compound  space group  method  result
Sc2VAsO8  I-4m2  PBEsol+U  unit cell volume 280.1 Å³; number of formula units Z 2; volume per atom 11.67 Å³
hafnium nickel germanide (Hf2Ni9Ge)  P4/mmm  r2SCAN meta-GGA  unit cell volume 144.7 Å³; number of atoms in the cell 12
CaCuP2O7  P2_1/c  B3LYP  unit cell volume 543.0 Å³; number of atoms in the cell 44; volume per atom 12.34 Å³
eta′-Cu6Sn5  -  LAK  unit cell volume 831.6 Å³; number of atoms in the cell 44